{"compound": "Cs2TlBiF6", "space_group": "Fm-3m, cubic", "system": "conduction electrons", "method": "r2SCAN + SOC", "largest ratio of power factor to scattering time at 300 K [×10¹⁰ W/(m K² s)]": 2.7, "largest ratio of power factor to scattering time at 600 K [×10¹⁰ W/(m K² s)]": 7.3, "largest ratio of power factor to scattering time at 900 K [×10¹⁰ W/(m K² s)]": 13}
{"compound": "orthorhombic potassium metaniobate", "system": "mobile holes (h⁺)", "method": "HSE06 + SOC", "largest ratio of power factor to scattering time at 300 K [×10¹⁰ W/(m K² s)]": 27, "largest ratio of power factor to scattering time at 600 K [×10¹⁰ W/(m K² s)]": 58, "largest ratio of power factor to scattering time at 900 K [×10¹⁰ W/(m K² s)]": 83}
{"compound": "Pb3SnTe4", "space_group": "P4/mmm", "system": "holes", "method": "r2SCAN + SOC", "remark": "The undoped crystal's own electrons and holes change the coefficient by 10 μV/K or more up to 10¹⁹ per cm³ at 300 K, up to 10¹⁹ at 600 K and up to 10²⁰ at 900 K, and the second set's often at heavier doping and lower temperature too. Those values, of which some even have their sign reversed, hang on the gap, and on giving electrons and holes the same relaxation time. r2SCAN usually makes a gap too narrow. HSE06 gives these bands a gap of 0.06 eV", "largest ratio of power factor to scattering time at 300 K [×10¹⁰ W/(m K² s)]": 29, "largest ratio of power factor to scattering time at 600 K [×10¹⁰ W/(m K² s)]": 63, "largest ratio of power factor to scattering time at 900 K [×10¹⁰ W/(m K² s)]": 93}
{"compound": "KSn(SO4)F", "space_group": "P-1, triclinic", "system": "conduction electrons", "method": "r2SCAN + SOC", "largest ratio of power factor to scattering time at 300 K [×10¹⁰ W/(m K² s)]": 16, "largest ratio of power factor to scattering time at 600 K [×10¹⁰ W/(m K² s)]": 32, "largest ratio of power factor to scattering time at 900 K [×10¹⁰ W/(m K² s)]": 41}
{"compound": "trigonal dilithium hexafluorozirconate", "system": "mobile holes (h⁺)", "method": "HSE06 + SOC", "remark": "The holes are so heavy that they may hop rather than move in bands, which the calculation assumes", "largest ratio of power factor to scattering time at 300 K [×10¹⁰ W/(m K² s)]": 24, "largest ratio of power factor to scattering time at 600 K [×10¹⁰ W/(m K² s)]": 28, "largest ratio of power factor to scattering time at 900 K [×10¹⁰ W/(m K² s)]": 28}
{"compound": "CaS2O3·6H2O", "space_group": "P-1", "system": "electrons", "method": "r2SCAN + SOC", "largest ratio of power factor to scattering time at 300 K [×10¹⁰ W/(m K² s)]": 3.6, "largest ratio of power factor to scattering time at 600 K [×10¹⁰ W/(m K² s)]": 7.4, "largest ratio of power factor to scattering time at 900 K [×10¹⁰ W/(m K² s)]": 8.4}
{"compound": "TmP5", "space_group": "P21/m", "system": "electrons", "method": "r2SCAN + SOC", "remark": "The undoped crystal's own electrons and holes change the coefficient by 10 μV/K or more up to 10¹⁹ per cm³ at 600 K and up to 10¹⁹ at 900 K, and the second set's often at heavier doping and lower temperature too. Those values hang on the gap, and on giving electrons and holes the same relaxation time. r2SCAN usually makes a gap too narrow. In the DFT code and without spin-orbit coupling, HSE06 gives these bands a gap of 0.69 eV", "largest ratio of power factor to scattering time at 300 K [×10¹⁰ W/(m K² s)]": 4.2, "largest ratio of power factor to scattering time at 600 K [×10¹⁰ W/(m K² s)]": 11, "largest ratio of power factor to scattering time at 900 K [×10¹⁰ W/(m K² s)]": 22}
{"compound": "Sn3SeS2", "space_group": "P-3m1, trigonal", "system": "conduction electrons", "method": "r2SCAN + SOC", "remark": "The undoped crystal's own electrons and holes change the coefficient by 10 μV/K or more up to 10¹⁸ per cm³ at 300 K, up to 10¹⁹ at 600 K and up to 10²⁰ at 900 K, and the second set's often at heavier doping and lower temperature too. Those values hang on the gap, and on giving electrons and holes the same relaxation time. r2SCAN usually makes a gap too narrow. HSE06 gives these bands a gap of 0.16 eV", "largest ratio of power factor to scattering time at 600 K [×10¹⁰ W/(m K² s)]": 52, "largest ratio of power factor to scattering time at 900 K [×10¹⁰ W/(m K² s)]": 78}
{"compound": "tantalum(IV) oxide", "space_group": "I41/a, tetragonal", "system": "conduction electrons", "method": "HSE06 + SOC", "largest ratio of power factor to scattering time at 300 K [×10¹⁰ W/(m K² s)]": 10, "largest ratio of power factor to scattering time at 600 K [×10¹⁰ W/(m K² s)]": 32, "largest ratio of power factor to scattering time at 900 K [×10¹⁰ W/(m K² s)]": 57}
{"compound": "BaSrMgWO6", "space_group": "F-43m", "system": "electrons", "method": "HSE06 + SOC", "largest ratio of power factor to scattering time at 300 K [×10¹⁰ W/(m K² s)]": 24, "largest ratio of power factor to scattering time at 600 K [×10¹⁰ W/(m K² s)]": 52, "largest ratio of power factor to scattering time at 900 K [×10¹⁰ W/(m K² s)]": 63}
{"compound": "Cu2GaAlS4", "space_group": "I-4", "system": "electrons", "method": "HSE06 + SOC", "maximum PF/τ at 600 K with a Seebeck coefficient of at least 100 μV/K in magnitude [×10¹⁰ W/(m K² s)]": 5.2}
{"compound": "AgZn3GaS5", "space_group": "P1, triclinic", "system": "mobile holes (h⁺)", "method": "HSE06 + SOC", "largest ratio of power factor to scattering time at 300 K [×10¹⁰ W/(m K² s)]": 7.5, "largest ratio of power factor to scattering time at 600 K [×10¹⁰ W/(m K² s)]": 19, "largest ratio of power factor to scattering time at 900 K [×10¹⁰ W/(m K² s)]": 25}
{"compound": "double perovskite Ca2AlNbO6", "system": "mobile holes (h⁺)", "method": "r2SCAN + SOC", "largest ratio of power factor to scattering time at 300 K [×10¹⁰ W/(m K² s)]": 27, "largest ratio of power factor to scattering time at 600 K [×10¹⁰ W/(m K² s)]": 38, "largest ratio of power factor to scattering time at 900 K [×10¹⁰ W/(m K² s)]": 41}
{"compound": "Ga4GeSb2Te", "space_group": "I-42m", "system": "electrons", "method": "HSE06 + SOC", "maximum PF/τ at 300 K with a Seebeck coefficient of at least 100 μV/K in magnitude [×10¹⁰ W/(m K² s)]": 4.5, "maximum PF/τ at 600 K with a Seebeck coefficient of at least 100 μV/K in magnitude [×10¹⁰ W/(m K² s)]": 18, "maximum PF/τ at 900 K with a Seebeck coefficient of at least 100 μV/K in magnitude [×10¹⁰ W/(m K² s)]": 61}
{"compound": "AlVO4", "space_group": "C2221", "system": "electrons", "method": "HSE06 + SOC", "largest ratio of power factor to scattering time at 300 K [×10¹⁰ W/(m K² s)]": 18, "largest ratio of power factor to scattering time at 600 K [×10¹⁰ W/(m K² s)]": 27, "largest ratio of power factor to scattering time at 900 K [×10¹⁰ W/(m K² s)]": 28}
{"compound": "SrBiGaO4", "space_group": "Cmcm, orthorhombic", "system": "mobile holes (h⁺)", "method": "r2SCAN + SOC", "largest ratio of power factor to scattering time at 300 K [×10¹⁰ W/(m K² s)]": 39, "largest ratio of power factor to scattering time at 600 K [×10¹⁰ W/(m K² s)]": 86, "largest ratio of power factor to scattering time at 900 K [×10¹⁰ W/(m K² s)]": 110}
{"compound": "rosenhahnite (Ca3Si3O8(OH)2)", "system": "mobile holes (h⁺)", "method": "r2SCAN + SOC", "remark": "The holes are so heavy that they may hop rather than move in bands, which the calculation assumes", "largest ratio of power factor to scattering time at 300 K [×10¹⁰ W/(m K² s)]": 4.2, "largest ratio of power factor to scattering time at 600 K [×10¹⁰ W/(m K² s)]": 4.1}
{"compound": "GaGeAsS", "space_group": "P3m1, trigonal", "system": "conduction electrons", "method": "r2SCAN + SOC", "remark": "The undoped crystal's own electrons and holes change the coefficient by 10 μV/K or more up to 10¹⁸ per cm³ at 900 K, and the second set's often at heavier doping and lower temperature too. Those values hang on the gap, and on giving electrons and holes the same relaxation time. r2SCAN usually makes a gap too narrow. HSE06 gives these bands a gap of 1.50 eV", "maximum PF/τ at 300 K with a Seebeck coefficient of at least 100 μV/K in magnitude [×10¹⁰ W/(m K² s)]": 23}
{"compound": "ordered MgTe0.5Se0.5", "space_group": "I-42d, tetragonal", "system": "conduction electrons", "method": "r2SCAN + SOC", "largest ratio of power factor to scattering time at 300 K [×10¹⁰ W/(m K² s)]": 6.4, "largest ratio of power factor to scattering time at 600 K [×10¹⁰ W/(m K² s)]": 21, "largest ratio of power factor to scattering time at 900 K [×10¹⁰ W/(m K² s)]": 39}